{"formula": "Ir2CuAl", "sg": "P4mm", "xc": "PET-MAD-S 1.6 (machine-learned potential)", "remark": "without LO-TO splitting", "highest Γ-point phonon frequency [cm-1]": 334}
{"formula": "GdFe4Al8", "sg": "I4/mmm", "xc": "r2SCAN", "Gd 5d PDOS at E_F (states/eV/Gd atom)": 0.56, "Gd 4f PDOS at E_F (states/eV/Gd atom)": 0.024, "Fe 3d PDOS at E_F (states/eV/Fe atom)": 0.85, "Al 3p PDOS at E_F (states/eV/Al atom)": 0.18}
{"formula": "trigonal platinum diselenide (0001) with a cubic SrPd2(111) overlayer", "xc": "r2SCAN+rVV10", "work of interfacial separation [J/m²]": 1.37, "smallest cross-interface atomic separation [Å]": 2.33, "Φ(SrPd2) − Φ(PtSe2) [eV]": -2.09}
{"formula": "Y12Cu6Al", "sg": "Im-3", "xc": "r2SCAN", "ω_p [eV]": 1.58, "RMS Fermi velocity [×10⁵ m/s]": 2.31, "bulk resistivity × electron mean free path [×10⁻¹⁶ Ω m²]": 49.3}